Simulation summary

Crystal  Space group  Functional  Result
ZnSiN2  P-6m2  DFT (LDA)  cell volume V (4 atoms) 44.77 Å³; volume per atom 11.19 Å³
Pd4Au  Immm  DFT-HSE06  cell volume V 154.6 Å³; number of atoms in the cell 10; volume per atom 15.46 Å³
hexagonal RbCdBr3  P63/mmc  SevenNet-0 (machine-learned potential)  cell volume V 355.0 Å³; number of atoms in the cell 10
hexagonal MoNbS4  P-6m2  DFT (LDA)  cell volume V (Z = 1) 105.0 Å³
tetragonal V4Ru4Ir5  I4/m  PET-MAD-S 1.6 (machine-learned potential)  cell volume V (Z = 2) 358.7 Å³
SrAl2Si2O8  P-3  rigid-ion Morse (force field)  cell volume V 174.1 Å³; number of formula units Z 1; volume per atom 13.39 Å³
cubic Rb4HI3  Pm-3m  DFT-PBEsol  cell volume V (8 atoms) 367.0 Å³; volume per atom 45.88 Å³
orthorhombic Zn2ZrO4  Imma  vdW-DF  cell volume V (28 atoms) 354.8 Å³
tetragonal Y2Cu2Pb  P4/mbm  DFT-r2SCAN  cell volume V 215.9 Å³; number of formula units Z 2; volume per atom 21.59 Å³
triclinic Bi16Ge16RuTe47  P1  r2SCAN+rVV10  cell volume V (Z = 1) 2670 Å³
hexagonal LiO  P-62m  DFT-r2SCAN  cell volume V (12 atoms) 96.26 Å³
trigonal Y2In3N5  P3m1  DFT-r2SCAN  cell volume V 1219 Å³; number of formula units Z 8; volume per atom 15.24 Å³
K2NiF4-type Sr2TiO4  -  DFT-PBE  cell volume V (Z = 2) 195.5 Å³
tetragonal CsCuI2  P4/nmm  DFT-r2SCAN  cell volume V 309.2 Å³; number of formula units Z 2
rhombohedral Zr4CrN5  R-3m  DFT-PBEsol  cell volume V (hexagonal axes) 332.1 Å³; number of atoms in the cell 30
tetragonal SrPdCuGe2  I-4m2  SG4  cell volume V (10 atoms) 187.6 Å³
Cu2ReCl6  R-3  r2SCAN+rVV10  cell volume V (hexagonal axes) 572.7 Å³; number of atoms in the cell 27
rhombohedral Ti2Co3Pt3  R-3m  DFT-PBEsol  cell volume V (hexagonal axes, 24 atoms) 316.4 Å³; volume per atom 13.18 Å³
Ba2HfZrO6  P4/mmm  DFT-r2SCAN  cell volume V 146.6 Å³; number of formula units Z 1
hexagonal BaSe  P63/mmc  DFT-HSE06  cell volume V (4 atoms) 177.0 Å³
rhombohedral Cd3HgTe4  R3m  rev-vdW-DF2  cell volume V (hexagonal axes) 852.7 Å³; number of formula units Z 3
rhombohedral ordered GaP0.8As0.2  R3m  PET-OMat-S (machine-learned potential)  cell volume V (hexagonal axes) 642.8 Å³; number of atoms in the cell 30; volume per atom 21.43 Å³
monoclinic In4Se3S  Pm  PET-MAD-S 1.6+D3(BJ) (machine-learned potential)  cell volume V 457.0 Å³; number of formula units Z 2
trigonal SnSi5  P3m1  DFT-r2SCAN  cell volume V 133.9 Å³; number of atoms in the cell 6; volume per atom 22.32 Å³
tetragonal Mg3Cd3Zn4Sn2  I4/mmm  BEEF-vdW  cell volume V 511.0 Å³; number of formula units Z 2; volume per atom 21.29 Å³
tetragonal CaLa2S4  I-42d  DFT-r2SCAN  cell volume V 659.4 Å³; number of atoms in the cell 28
orthorhombic TiCoGe  Pnma  DFT-PBEsol  cell volume V (Z = 4) 160.3 Å³; volume per atom 13.36 Å³
monoclinic Cd2Sn2As3P  C2  DFT-PBEsol  cell volume V 436.0 Å³; number of formula units Z 2; volume per atom 27.25 Å³
Y2PtSnO6  R-3  SevenNet-0 (machine-learned potential)  cell volume V (hexagonal axes, Z = 3) 423.7 Å³
tetragonal ErPt2Si2  I4/mmm  DFT-r2SCAN  cell volume V 168.7 Å³; number of formula units Z 2
SnSi3  R-3m  DFT-PBEsol  cell volume V (hexagonal axes) 559.8 Å³; number of formula units Z 6
trigonal Zr2SSe3  P3m1  rev-vdW-DF2  cell volume V 147.4 Å³; number of formula units Z 1; volume per atom 24.57 Å³